First-principles data

Task: estimate the r²SCAN+U+rVV10 result for CsCoCl3 (P63/mmc).
Answer: 1D u_rms(Cs) at 0 K 0.050 Å, 1D u_rms(Co) at 0 K 0.050 Å and 1D u_rms(Cl) at 0 K 0.060 Å

Q: What does r2SCAN give for Y5Ni2 (C2/c)?
A: The volume per atom is 25.7 Å³/atom.

Q: What does HSE06 give for Al at the Zr position neighboring Ga at the Zr position (Al_Zr–Ga_Zr) in monoclinic ZrO2 (P21/c)?
A: The E_b (positive = bound) for E_F at midgap is 0.11 eV, the E_b (positive = bound) for E_F at the CBM is 0.11 eV and the E_b (positive = bound) for neutral defects is 1.72 eV.

Task: estimate the PBEsol result for Fe4Rh5Zn (P4/mmm).
Answer: reflectance at 589 nm 64.83 %, real part of the complex refractive index at 589 nm 3.731, imaginary part of the refractive index at 589 nm 4.478, real part of the complex refractive index at 193 nm 1.260 and imaginary part of the refractive index at 193 nm 1.942

Q: What does r2SCAN give for SrNi4P6 (C2/c)?
A: The density of states effective mass for electrons is 0.67 m0, the N_c at 300 K is 1.4e+19 cm⁻³, the energy distance from the lowest conduction band to the next is 0.35 eV, the effective mass of a hole (m*_h) is 0.62 m0, the density of states effective mass of holes is 1.9 m0 and the effective density of states in the valence band at 300 K is 6.5e+19 cm⁻³.

Q: What does PBEsol give for a neutral Mg-on-Sr antisite in SrMg2Ag2Sn2 (R-3m) (28-atom cell, from the pure elements)?
A: The ΔE_f is 2.12 eV.

Q: What does r2SCAN give for the NaNiIO6(11-22) surface (P312) (spin polarization neglected)?
A: The surface energy is 0.75 J/m^2.

Task: estimate the r²SCAN+U result for NaCa3Mg3FeSi8O24 (P2).
Answer: depth of the opposite-spin VBM below the overall VBM 0.15 eV and conduction band edge splitting ΔE_c between spin channels 2.67 eV

Task: estimate the r²SCAN + SOC result for valence-band holes in BaGe2S5 (Fd-3m).
Answer: Seebeck coefficient (1e+18 cm⁻³ doping, 300 K) 627 uV/K, Seebeck coefficient (1e+19 cm⁻³ doping, 300 K) 429 uV/K, Seebeck coefficient (1e+20 cm⁻³ doping, 300 K) 233 uV/K and Seebeck coefficient (1e+21 cm⁻³ doping, 300 K) 67 uV/K

Q: What does r2SCAN give for Zr3Cu2Zn (Fd-3m)?
A: The formation energy per atom is -0.16 eV atom⁻¹.

Task: estimate the r2SCAN result for Ca2NiZn2 (C2/m).
Answer: bulk modulus B_0 46 GPa

Task: estimate the r2SCAN result for Hf3Ni2RhGa3 (P-62m).
Answer: density of states at the Fermi level with spin-orbit coupling 0.40 per eV per atom